## ZrSi2(001)/ScPtSb(110) junction
r²SCAN+rVV10 results
remark: this method failed a lab check: work of separation
interfacial work of separation: 1.99 J m⁻²

## Fr2SiF6 (space group Fm-3m)
HSE06 results
theoretical bandgap energy: 8.70 eV

## Ba1 Br2 H6 N2 (space group R-3m)
r²SCAN+rVV10 results
mean net atomic charge of Ba from Bader analysis: 1.60 e
mean net atomic charge of N from Bader analysis: -1.19 e
mean net atomic charge of H from Bader analysis: 0.39 e
mean net atomic charge of Br from Bader analysis: -0.78 e

## ordered FeNi2Se0.5S1.5 (space group Cm)
PBEsol+DMFT results
largest persistent d-electron local moment in the paramagnet: 0.361 μ_B
largest instantaneous d-shell moment m_inst: 1.786 μ_B
m*/m_band: 1.604

## Am2 Mn3 S12 Sb4 (space group C2/m)
HSE06 results
theoretical smallest direct gap: 0.54 eV

## P1 Rh1 Ti1 (space group Pnma)
r2SCAN results
average atomic basin volume of titanium from Bader analysis: 9.7 Å^3
average atomic basin volume of rhodium from Bader analysis: 15.8 Å^3
average atomic basin volume of phosphorus from Bader analysis: 15.5 Å^3

## AlB2-type vanadium diboride (space group P6/mmm), sheared by +3% between the [0001] and [1-100] axes
PBEsol results
lowest zone-centre optic mode frequency (negative when imaginary): 458.0 cm⁻¹

## Ru1 Zn7 (space group Fm-3m)
r2SCAN results
E_form: -0.09 eV per atom